Simulation summary

| compound | space group | method | result |
|---|---|---|---|
| hexagonal BN | No. 187 | optB86b-vdW | unit-cell volume 35.29 Å³; number of formula units Z 2; volume per atom 8.824 Å³ |
| rhombohedral Pd₆Te | No. 166 | DFT (r2SCAN) | unit-cell volume (hexagonal axes, 21 atoms) 333.9 Å³; volume per atom 15.90 Å³ |
| dolomite-type BaB₂TiO₆ | No. 148 | DFT (r2SCAN) | unit-cell volume (hexagonal axes) 363.6 Å³; number of formula units Z 3; volume per atom 12.12 Å³ |
| tetragonal YZrGa₆ | No. 123 | DFT (r2SCAN) | unit-cell volume 144.4 Å³; number of formula units Z 1 |
| Sc8O8STe3 | P4/mmm | DFT (PBEsol) | unit-cell volume 307.0 Å³; number of formula units Z 1 |
| tetragonal TaWSi₂As₂ | No. 99 | hybrid DFT (HSE06) | unit-cell volume 93.28 Å³; number of formula units Z 1 |
| orthorhombic HfSi₂O₆ | No. 21 | DFT (PBEsol) | unit-cell volume (Z = 2) 306.2 Å³; volume per atom 17.01 Å³ |
| SrMgPO4F | C2/c | DFT (r2SCAN) | unit-cell volume 390.2 Å³; number of atoms in the cell 32 |
| rhombohedral RbNaLiAs | No. 160 | DFT (r2SCAN) | unit-cell volume (hexagonal axes, Z = 3) 365.7 Å³ |
| HfCuAg2 | Pmmn | DFT (r2SCAN) | unit-cell volume (Z = 8) 537.6 Å³ |
| cubic Y₃LuNi₄Sb₄ | No. 215 | PET-OMat-S (machine-learned potential) | unit-cell volume (12 atoms) 253.7 Å³ |
| tetragonal TaVSi₂P₂ | No. 99 | GAM | unit-cell volume (6 atoms) 77.16 Å³; volume per atom 12.86 Å³ |
| orthorhombic VSiB | No. 63 | DFT (r2SCAN) | unit-cell volume (Z = 4) 119.3 Å³ |
| monoclinic PbGe₂Cl₆ | No. 12 | r²SCAN+rVV10 | unit-cell volume 560.5 Å³; number of formula units Z 2; volume per atom 31.14 Å³ |
| triclinic CuGaSnSeS₃ | No. 1 | HSEsol | unit-cell volume (Z = 1) 155.0 Å³ |
| hexagonal AgCu₂ | No. 194 | MACE-MPA-0 (machine-learned potential) | unit-cell volume 85.57 Å³; number of atoms in the cell 6 |